## Ti2WNi (Cmmm)
DFT-LDA results
calculated band gap: 0.00 eV

## Mg4(CN2)N2 (Pnma)
GW (G0W0 from r2SCAN) results
calculated band gap: 3.86 eV